Computed values

NpIr2Si2 (P4/nmm) / r2SCAN / cohesion energy 6.62 eV atom⁻¹ / total density of states (TDOS) at E$_F$ 0.49 per eV per atom / bare Sommerfeld coefficient 5.80 mJ/(mol K²) / ρ 13.32 g/cm^3 / formation energy with SOC -1.006 eV atom⁻¹
InNi$_2$Ce$_2$ (P4/mbm, #127) / r2SCAN / cohesion energy 4.38 eV atom⁻¹ / total density of states (TDOS) at E$_F$ 1.32 per eV per atom / bare Sommerfeld coefficient 15.50 mJ/(mol K²) / ρ 8.38 g/cm^3
Na4Np3TcN8 (R-3m) / r2SCAN / cohesion energy 4.76 eV atom⁻¹ / total density of states (TDOS) at E$_F$ 0.21 per eV per atom / bare Sommerfeld coefficient 8.0 mJ/(mol K²) / ρ 7.66 g/cm^3 / formation energy with SOC -0.925 eV atom⁻¹
Bi$_5$Sb$_3$ (Cm, #8) / r2SCAN+rVV10 / cohesion energy 2.64 eV atom⁻¹ / total density of states (TDOS) at E$_F$ 0.04 per eV per atom / bare Sommerfeld coefficient 0.72 mJ/(mol K²) / ρ 8.64 g/cm^3 / formation energy with SOC 0.016 eV atom⁻¹